{"compound": "orthorhombic ZrSiO4 (zirconium silicate)", "space_group": "#31", "method": "HSE06", "volume of the unit cell [Å³]": 132.2, "number of formula units Z": 2}
{"compound": "tetragonal Ga2RhNiLa", "space_group": "#129", "method": "r²SCAN", "volume of the unit cell [Å³]": 181.9, "number of atoms in the cell": 10, "volume per atom [Å³]": 18.19}
{"compound": "triclinic Sr16Ge7O32P", "space_group": "#1", "method": "r2SCANh", "volume of the unit cell [Å³]": 833.3, "number of atoms in the cell": 56}
{"compound": "orthorhombic BAlNSb", "space_group": "#25", "method": "LDA", "volume of the unit cell (Z = 1) [Å³]": 56.39}
{"compound": "tetragonal Cu2BeSiS4", "space_group": "#121", "method": "PET-OMAD-S (machine-learned potential)", "volume of the unit cell [Å³]": 260.1, "number of formula units Z": 2}
{"compound": "orthorhombic ThOF2 (thorium oxyfluoride)", "space_group": "#59", "method": "SevenNet-0+D3(BJ) (machine-learned potential)", "volume of the unit cell (Z = 2) [Å³]": 100.8}
{"compound": "trigonal Al2InScO6", "space_group": "#164", "method": "SevenNet-0 (machine-learned potential)", "volume of the unit cell [Å³]": 109.4, "number of formula units Z": 1, "volume per atom [Å³]": 10.94}
{"compound": "Pt2Mo-type Ni2V", "method": "SevenNet-l3i5 (machine-learned potential)", "volume of the unit cell [Å³]": 68.49, "number of atoms in the cell": 6, "volume per atom [Å³]": 11.41}
{"compound": "rhombohedral TiKSe2", "space_group": "#166", "method": "r²SCAN", "volume of the unit cell (hexagonal axes, 12 atoms) [Å³]": 289.2}
{"compound": "monoclinic V3CrAsSe3", "space_group": "#6", "method": "r²SCAN", "volume of the unit cell [Å³]": 143.9, "number of atoms in the cell": 8}
{"compound": "hexagonal Ga3AlCoRuSc3", "space_group": "#174", "method": "optPBE-vdW", "volume of the unit cell (9 atoms) [Å³]": 151.6}
{"compound": "monoclinic NbSO", "space_group": "#6", "method": "rVV10", "volume of the unit cell [Å³]": 102.8, "number of formula units Z": 2, "volume per atom [Å³]": 17.13}
{"compound": "Zn5STe4", "space_group": "I4/mmm", "method": "vdW-DF-C09", "remark": "doubtful: it relaxed to a cell whose proportions differ from the given one's by over 8%", "volume of the unit cell [Å³]": 444.7, "number of atoms in the cell": 20}
{"compound": "Ba4Zn2Sb3P", "space_group": "Cm", "method": "r2SCAN+rVV10", "volume of the unit cell [Å³]": 674.1, "number of formula units Z": 2, "volume per atom [Å³]": 33.70}
{"compound": "hexagonal Al2Fe3Gd", "space_group": "#191", "method": "r²SCAN", "volume of the unit cell [Å³]": 95.10, "number of atoms in the cell": 6, "volume per atom [Å³]": 15.85}
{"compound": "trigonal Ni26La3", "space_group": "#164", "method": "r²SCAN", "volume of the unit cell (29 atoms) [Å³]": 373.5}